Crystal, Symmetry, Case, Method, Remark, Only stable charge [e]
B4 OZn, -, F-F pair (F_O–F_O), DFT-HSE06, shallow levels aren't counted, 2
CuAu-I ordered As₂GaIn, -, "Zn-C pair (Zn_Ga–C_As), ordered alloy phase", DFT-HSE06, shallow levels aren't counted, -2
beta-Ga2O3, C2/m, Cl on O's site, DFT-HSE06, shallow levels aren't counted, 1
cubic AsGa, -, S-Be pair (S_As–Be_Ga), DFT-HSE06, shallow levels aren't counted, 0